First-principles data

| Crystal | Space group | Functional | Result |
|---|---|---|---|
| Rb$_4$Zn$_2$PbSn | Amm2, No. 38 | vdW-DF-cx | unit cell volume (Z = 2) 601.7 Å³ |
| CaMg5Pt6 | Cmmm | PBEsol | unit cell volume (Z = 2) 385.6 Å³ |
| In$_2$SbAs | P$\bar{4}$m2, No. 115 | PBEsol | unit cell volume (4 atoms) 124.4 Å³; volume per atom 31.10 Å³ |
| U$_4$Os$_7$Be$_6$ | Im$\bar{3}$m, No. 229 | r2SCAN | unit cell volume (34 atoms) 497.1 Å³ |
| Zr$_3$W$_3$Ge$_2$Si | P$\bar{6}$2m, No. 189 | HSE06 | unit cell volume 153.2 Å³; number of formula units Z 1 |
| TaTe$_5$ | Cmcm, No. 63 | r2SCAN+rVV10 | unit cell volume 755.8 Å³; number of formula units Z 4; volume per atom 31.49 Å³ |
| Ba$_4$PtAu | C2/m, No. 12 | PBEsol | unit cell volume 538.7 Å³; number of formula units Z 2 |
| orthorhombic AsClF4 | Cmcm, no. 63 | r2SCAN+D4 | unit cell volume (Z = 4) 417.8 Å³ |